DFT results

rhombohedral AsCaIZn [R-3m] was studied in PET-OMat-S+D3(BJ) (machine-learned potential), where its unit cell volume (hexagonal axes) equals 643.0 Å³, its number of formula units Z equals 6 and its volume per atom equals 26.79 Å³.
Within DFT (r2SCAN), hexagonal manganese oxide (MnO) [P-62m] (remark: doubtful) is found to have a unit cell volume (6 atoms) of 70.05 Å³ and a volume per atom of 11.68 Å³.